- Ta6Pt (R-3m, #166): DFT-r2SCAN magnetic moment per atom 0.00 μB/atom
- ZnGaAsS (R3m, #160): DFT-HSE06 calculated Eg^dir 1.92 eV
- I41/amd Sn(100) grown on Pm-3m RbGeI3(110): r2SCAN+rVV10 shortest interfacial contact distance 2.86 Å, interfacial dipole shift -0.70 eV
- SrCa2TeN4 (Pmn21): DFT-PBEsol calculated min. direct gap 1.704 eV
- ordered RbAlAs0.5P0.5 (P2/c, #13), 2:2 superlattice: PET-OMat-S+D3(BJ) (machine-learned potential) volume per atom 26.1 A^3/atom
- PrBr3 (P63/m), at 300 K: r2SCAN+rVV10 50% quantile of the κL-weighted phonon frequency distribution for a 100 nm grain size 54 cm-1, 90% quantile of the κL-weighted phonon frequency distribution for a 100 nm grain size 126 cm-1
- Cr3NiIr4 (I4/mmm, #139): DFT-r2SCAN electric field gradient Vzz at Ni -0.87 ×10²¹ V/m², Ni quadrupolar asymmetry parameter ηQ 0.00, magnitude of the Ni quadrupole coupling constant 3.41 MHz, highest-frequency Ni NQR line 1.70 MHz
- HfTe4 (P4/mcc), (101) surface, ending in Te over Te and Hf: r2SCAN+rVV10 vertical relaxation of surface tellurium (negative towards the centre of the slab) 1.09 Å
- Zn4S3Te (Amm2), Sb substituting for Te, 1 in 4: DFT-r2SCAN lattice parameter a 3.871 Å, cell length b 7.927 Å, c-axis lattice parameter 11.29 Å, average of the 4 shortest interatomic distances from the doping site 2.542 Å, volume change per atom -0.262 %
- CuSeF6 (P-1, #2): r2SCAN+U energy above the ground-state hull 143 meV per atom, D_calc 4.17 g/cm³
- Y2ScZrN4 (P2/m): DFT-r2SCAN magnitude of the Zr quadrupole coupling constant 6.67 MHz, highest-frequency Zr NQR line 1.77 MHz
- a-Si14Ta18Ti56Zr12: DFT-r2SCAN (remark: a learned potential made the glass; some cells are partly ordered) material density 7.01 g/cm³
- Ga2InPAs2 (Imm2, #44): rSCAN electron band mass 0.06 m₀
- Cu2ZnTiTe4 (P-42m, #111): DFT-HSE06 calculated band gap 1.92 eV
- SrFePtO6 (P312, #149): DFT-r2SCAN energy offset ΔE to the next same-spin valence band 0.01 eV
- C15H12N4O2 (P-1): r2SCAN+rVV10 carbon 2p occupation number per atom 2.7, centre of gravity of the occupied C 2p states with respect to the top of the valence band -5.28 eV, hydrogen 1s occupation number per atom 0.7, centre of gravity of the occupied H 1s states with respect to the top of the valence band -5.82 eV, oxygen 2p occupation number per atom 4.4, centre of gravity of the occupied O 2p states with respect to the top of the valence band -3.62 eV